{"formula": "AuMoV2", "sg": "P4/nmm, no. 129", "case": "(001) slab, 12.3 Å thick", "xc": "PET-OMat-S (machine-learned potential)", "surface energy γ [J/m^2]": 1.10}
{"formula": "Zr2Si", "sg": "I4/mcm", "case": "(100) surface, ending in Zr over Si", "xc": "DFT-r2SCAN", "surface energy γ [J/m^2]": 2.55}
{"formula": "Hg2Cd3SeS4", "sg": "I-4m2", "case": "(101) surface", "xc": "DFT-r2SCAN", "surface energy γ [J/m^2]": 0.41}
{"formula": "FeLi2O12ScSi4", "sg": "C2, no. 5", "case": "(11-1) slab", "xc": "r2SCAN+U", "surface energy γ [J/m^2]": 1.20}
{"formula": "Ag2Pd3Sn", "sg": "Cmmm, no. 65", "case": "(010) slab, 12.3 Å thick", "xc": "DFT-PBEsol", "surface energy γ [J/m^2]": 1.39}
{"formula": "As2Fe4Sc", "sg": "P42/mnm, no. 136", "case": "(100) slab, 6.9 Å thick", "xc": "DFT-PBEsol", "surface energy γ [J/m^2]": 1.99}
{"formula": "TiNb2Mo3", "sg": "Cmm2", "case": "(010) surface, 11.3 Å film", "xc": "DFT-PBEsol", "surface energy γ [J/m^2]": 2.65}
{"formula": "MnSi6V2", "sg": "C222, no. 21", "case": "(001) slab", "xc": "DFT-r2SCAN", "surface energy γ [J/m^2]": 1.84}
{"formula": "Al2O6W", "sg": "P-31m, no. 162", "case": "(2-1-11) slab", "xc": "DFT-r2SCAN", "surface energy γ [J/m^2]": 1.66}
{"formula": "Ga2NAs", "sg": "R3m", "case": "(11-20) surface, 3.6 Å film", "xc": "DFT-r2SCAN", "surface energy γ [J/m^2]": 0.23}
{"formula": "CdCu2Se4Si", "sg": "I-42m, no. 121", "case": "(001) slab, outermost layer half a layer of Cu, subsurface 2 Se", "xc": "DFT-r2SCAN", "surface energy γ [J/m^2]": 0.30}
{"formula": "Cr4CH2", "sg": "Pbam, no. 55", "case": "(010) slab", "xc": "DFT-r2SCAN", "surface energy γ [J/m^2]": 1.65}
{"formula": "C2Ge2La5", "sg": "Pbam, no. 55", "case": "(100) slab", "xc": "r2SCAN+rVV10", "surface energy γ [J/m^2]": 0.87}
{"formula": "AlMo2Ti", "sg": "F-43m, no. 216", "case": "(110) slab, 4.4 Å thick", "xc": "vdW-DF-cx", "remark": "doubtful: it includes the strain energy of another functional's geometry", "surface energy γ [J/m^2]": 2.53}
{"formula": "AgZn2InS4", "sg": "I-4", "case": "(110) surface", "xc": "r2SCAN+rVV10", "surface energy γ [J/m^2]": 0.95}
{"formula": "EuH2", "sg": "Pnma, no. 62", "case": "(001) slab, 6.9 Å thick", "xc": "DFT-PBEsol", "surface energy γ [J/m^2]": 0.85}